Calculated properties

At the GGA-PBEsol level, CuCaSrH₆ [#186] shows a net magnetic moment of 0.00 μB per formula unit.
At the r2SCAN meta-GGA level, Th11Os8Ta2B2O20 [P4/mmm] shows a net magnetic moment of 0.00 μB per formula unit.
According to r2SCAN meta-GGA, Sc₇HfV₇O₃₂C [#42] has a net magnetic moment of 0.00 μB per formula unit.
At the HSEsol level, L12 Pt₃Lu shows a net magnetic moment of 0.29 μB per formula unit.
According to HSE06 hybrid DFT, W₆Cu₆BiBa₁₁O₃₆ [#1] has a net magnetic moment of 1.00 μB per formula unit.
At the r2SCAN+U+rVV10 level, CrSbI₆ [#5] shows a net magnetic moment of 3.00 μB per formula unit.
According to DFT-LDA, CuF₃ [#167] has a net magnetic moment of 0.00 μB per formula unit.
At the r2SCAN meta-GGA level, TaZrN₂ [#62] shows a net magnetic moment of 0.00 μB per formula unit.
According to HSE06 hybrid DFT, Mn₂SrF₆ [#12] (remark: not the ground state) has a net magnetic moment of 10.00 μB per formula unit.
According to r2SCAN meta-GGA, Pd₃K₂Ge [#166] has a net magnetic moment of 0.00 μB per formula unit.
According to r2SCAN+rVV10, SnIn₂TeBr₂ [#65] has a net magnetic moment of 0.00 μB per formula unit.
At the LDA+U level, H₄NiO₂Br₂ [#12] (remark: another spin order may be lower) shows a net magnetic moment of 2.00 μB per formula unit.
According to r2SCAN+rVV10, GaScSeS₂ [#164] has a net magnetic moment of 0.00 μB per formula unit.
According to r2SCAN meta-GGA, VZnO₃ [#63] has a net magnetic moment of 1.0 μB per formula unit.
According to r2SCAN meta-GGA, MgZn2P2 [P-3m1] has a net magnetic moment of 0.00 μB per formula unit.
At the r2SCAN meta-GGA level, Zr₂HfN₃ [#139] shows a net magnetic moment of 0.00 μB per formula unit.
According to DFT-LDA, Fe₂MoB₄ [#71] (remark: other calculations of this phase find no net moment) has a net magnetic moment of 1.42 μB per formula unit.
At the r2SCAN+rVV10 level, CuAu-ordered AlCuS₂ shows a net magnetic moment of 0.00 μB per formula unit.
According to PBEsol+SOC, Ti₄TaCN₄ [#156] (remark: doubtful: the run may have ended in a false, metastable or unconverged electronic or spin state; another spin order may be lower) has a net magnetic moment of 1.59 μB per formula unit.
According to r2SCAN meta-GGA, Sc₅CdN₅ [#123] has a net magnetic moment of 0.00 μB per formula unit.
At the r2SCAN+U level, Ca3Mn2SbO9 [P-1] shows a net magnetic moment of 7.00 μB per formula unit.
At the r2SCAN meta-GGA level, Mo₆AgSe₈ [#148] shows a net magnetic moment of 0.00 μB per formula unit.
At the r2SCAN meta-GGA level, InCa₃N [#221] shows a net magnetic moment of 0.00 μB per formula unit.
According to r2SCAN meta-GGA, Re₂YSiC [#63] has a net magnetic moment of 0.00 μB per formula unit.
According to GGA-PBE, AlCr₂C MAX phase [#194] has a net magnetic moment of 0.00 μB per formula unit.
At the r2SCAN+D4 level, LiIO₃ [#173] shows a net magnetic moment of 0.00 μB per formula unit.
At the r2SCAN+rVV10 level, BaRa₂TeS₂ [#164] shows a net magnetic moment of 0.00 μB per formula unit.
At the r2SCAN+rVV10 level, LiK₂As₃Te₃O₁₈ [#150] shows a net magnetic moment of 0.00 μB per formula unit.
According to r2SCAN+U, V₂Ba₃O₇ [#139] has a net magnetic moment of 0.00 μB per formula unit.
According to LDA (VWN), Co₆RhMo [#123] (remark: another spin order may be lower) has a net magnetic moment of 5.26 μB per formula unit.
At the GGA-PBE level, Co₂Ru [#38] (remark: another spin order may be lower) shows a net magnetic moment of 1.95 μB per formula unit.
At the r2SCAN meta-GGA level, UZr2N3 [C2/m] shows a net magnetic moment of 0.00 μB per formula unit.